Compound & Space group & Theory & Result & expt. \\
\hline
Mg3CuGa3 & C2/m & r2SCAN & shear modulus μ 29 GPa; elastic modulus 75 GPa & - \\
La3IrGa3Ge2 & P-62m & r2SCAN & shear modulus μ 41.0 GPa; elastic modulus 105 GPa; Poisson's ratio 0.28; calculated density 7.92 g/cm3; incompressibility K 77.0 GPa; elastic anisotropy (universal index) 1.2 & - \\
Mn3CoPt12 & P4/mmm & r2SCAN & shear modulus μ 90.8 GPa; elastic modulus 241 GPa; Poisson's ratio 0.33; calculated density 17.9 g/cm3; incompressibility K 232 GPa; elastic anisotropy (universal index) 0.40 & - \\
Gd2ZrO5 & P21/c & r2SCAN & shear modulus μ 73 GPa; elastic modulus 190 GPa & - \\
BaPd2Au3 & P6/mmm & r2SCAN & shear modulus μ 39.6 GPa; elastic modulus 106 GPa; Poisson's ratio 0.33; calculated density 12.5 g/cm3; incompressibility K 105 GPa; elastic anisotropy (universal index) 0.19 & - \\
MnV3Sb2(PO4)6 & P1 & r2SCAN+U & shear modulus μ 27.6 GPa; elastic modulus 71.0 GPa; Poisson's ratio 0.29; calculated density 3.58 g/cm3; incompressibility K 55.2 GPa; elastic anisotropy (universal index) 1.6 & - \\
Y2CoIrAl & Imm2 & r2SCAN & shear modulus μ 40.4 GPa; elastic modulus 108 GPa; Poisson's ratio 0.33; calculated density 7.74 g/cm3; incompressibility K 106 GPa; elastic anisotropy (universal index) 0.38 & - \\
SrDyAlO4 & I4mm & r2SCAN & shear modulus μ 107 GPa; elastic modulus 265 GPa & - \\
TiCrMnC & P4/nmm & r2SCAN & shear modulus μ 119 GPa; elastic modulus 271 GPa & - \\
Nb12InSb3 & Pmmm & r2SCAN & shear modulus μ 63.5 GPa; elastic modulus 170 GPa; Poisson's ratio 0.34; calculated density 8.95 g/cm3; incompressibility K 175 GPa; elastic anisotropy (universal index) 0.35 & - \\
double perovskite Ba2LuTaO6 & - & r2SCAN & shear modulus μ 96.7 GPa; elastic modulus 241 GPa; Poisson's ratio 0.24; calculated density 8.19 g/cm3; incompressibility K 157 GPa; elastic anisotropy (universal index) 0.14 & - \\
SrAg2Si2 & I4/mmm & r2SCAN & shear modulus μ 47 GPa; elastic modulus 117 GPa & - \\
HfAuGa & P-6m2 & r2SCAN & shear modulus μ 70.7 GPa; elastic modulus 182 GPa; Poisson's ratio 0.29; calculated density 13.6 g/cm3; incompressibility K 143 GPa; elastic anisotropy (universal index) 0.17 & - \\
LaIr4B4 & P42/n & r2SCAN & shear modulus μ 92.0 GPa; elastic modulus 245 GPa; Poisson's ratio 0.33; calculated density 13.4 g/cm3; incompressibility K 241 GPa; elastic anisotropy (universal index) 0.13 & - \\
SrIr2SnSb & P4/nmm & r2SCAN & shear modulus μ 40.9 GPa; elastic modulus 110 GPa; Poisson's ratio 0.35; calculated density 10.8 g/cm3; incompressibility K 120 GPa; elastic anisotropy (universal index) 0.12 & - \\
MoCr2C & Cmcm & r2SCAN & shear modulus μ 160 GPa; elastic modulus 412 GPa; Poisson's ratio 0.29; calculated density 8.41 g/cm3; incompressibility K 321 GPa; elastic anisotropy (universal index) 0.25 & - \\
CaGe5(P2Se6)3 & P1 & r2SCAN+rVV10 & shear modulus μ 15 GPa; elastic modulus 36 GPa & - \\
C6H6S6 & P21/c & r2SCAN+rVV10 & shear modulus μ 6.7 GPa; elastic modulus 17.3 GPa; Poisson's ratio 0.29; calculated density 1.89 g/cm3; incompressibility K 13.9 GPa; elastic anisotropy (universal index) 2.2 & - \\
Mg3PdAu & Cmcm & r2SCAN & shear modulus μ 32.1 GPa; elastic modulus 84.3 GPa; Poisson's ratio 0.31; calculated density 7.16 g/cm3; incompressibility K 72.8 GPa; elastic anisotropy (universal index) 3.8 & - \\
Sc2AuS & Cmcm & r2SCAN & shear modulus μ 44.9 GPa; elastic modulus 118 GPa; Poisson's ratio 0.32; calculated density 6.90 g/cm3; incompressibility K 106 GPa; elastic anisotropy (universal index) 1.5 & - \\
Ni2MnTi3(PO4)6 & R3 & r2SCAN+U & shear modulus μ 58.6 GPa; elastic modulus 153 GPa; Poisson's ratio 0.31; calculated density 3.38 g/cm3; incompressibility K 132 GPa; elastic anisotropy (universal index) 0.08 & - \\
NaLiB4O7 & Fdd2 & r2SCAN & shear modulus μ 46.0 GPa; elastic modulus 112 GPa; Poisson's ratio 0.22; calculated density 2.57 g/cm3; incompressibility K 64.0 GPa; elastic anisotropy (universal index) 1.3 & density = 2.563 g/cm³ (calculated from X-ray cell, X-ray diffraction) \\
Zr2Ni12P7 & P-6 & r2SCAN & shear modulus μ 81.4 GPa; elastic modulus 216 GPa; Poisson's ratio 0.33; calculated density 7.42 g/cm3; incompressibility K 207 GPa; elastic anisotropy (universal index) 0.01 & - \\
Hf2ZnGa & Amm2 & r2SCAN & shear modulus μ 73.2 GPa; elastic modulus 185 GPa; Poisson's ratio 0.26; calculated density 11.2 g/cm3; incompressibility K 129 GPa; elastic anisotropy (universal index) 1.1 & - \\
HfAsSe & Immm & r2SCAN+D4 & shear modulus μ 75 GPa; elastic modulus 182 GPa & - \\
PbHfTiSnO6 & R3m & r2SCAN & shear modulus μ 48 GPa; elastic modulus 128 GPa & - \\
PrMn2GeSi & I4mm & r2SCAN & shear modulus μ 63 GPa; elastic modulus 151 GPa & - \\
CsTlZrTe2Se & P21/c & r2SCAN & shear modulus μ 5 GPa & - \\
LiRuO2 & Pnnm & r2SCAN & shear modulus μ 117 GPa; elastic modulus 296 GPa; Poisson's ratio 0.27; calculated density 6.70 g/cm3; incompressibility K 211 GPa; elastic anisotropy (universal index) 0.28 & - \\
ZrTiCo11 & Imm2 & r2SCAN & shear modulus μ 80.8 GPa; elastic modulus 213 GPa; Poisson's ratio 0.32; calculated density 8.33 g/cm3; incompressibility K 192 GPa; elastic anisotropy (universal index) 0.26 & - \\
Ca11LaCd10As9Se9 & Cm & r2SCAN+rVV10 & shear modulus μ 31 GPa; elastic modulus 79 GPa & - \\
C6H16N2O6 & P21 & r2SCAN+rVV10 & shear modulus μ 7.8 GPa; elastic modulus 21.0 GPa; Poisson's ratio 0.34; calculated density 1.47 g/cm3; incompressibility K 21.6 GPa; elastic anisotropy (universal index) 1.3 & - \\